Simulation summary

* SbS (F-43m): rVV10 volume of the unit cell 263.8 Å³, number of formula units Z 4
* HfWO4 (Cmmm): r2SCAN+rVV10 cell volume V 143.6 Å³, number of atoms in the cell 12
* MgZnY4Sc2N2 (I4/mmm): HSE volume of the unit cell 416.7 Å³, number of formula units Z 2, volume per atom 20.84 Å³
* CrAsO4 (I41md): r2SCAN+U conventional cell volume 230.4 Å³, number of atoms in the cell 24, volume per atom 9.600 Å³
* RbPb2Br5 (I4/mcm): revPBE+D3 volume of the conventional unit cell 1032 Å³, number of atoms in the cell 32
* cubic Laves phase LuCo2 (Fd-3m): r²SCAN unit cell volume 350.9 Å³, number of atoms in the cell 24
* Sn2GeSTe2 (P3m1): GGA-PBEsol unit-cell volume 161.3 Å³, number of atoms in the cell 6
* AuInSe2 (Fmm2): HSE unit cell volume (Z = 8) 950.0 Å³
* KAlMo2O8 (P-3m1): GGA-PBE unit cell volume 199.7 Å³, number of atoms in the cell 12
* Au (Fm-3m): r²SCAN volume of the unit cell (4 atoms) 70.23 Å³, volume per atom 17.56 Å³
* NaH2N (Pmmn): r²SCAN cell volume 75.35 Å³, number of formula units Z 2
* TlGa2 (I4/mmm): WC cell volume V 130.3 Å³, number of atoms in the cell 6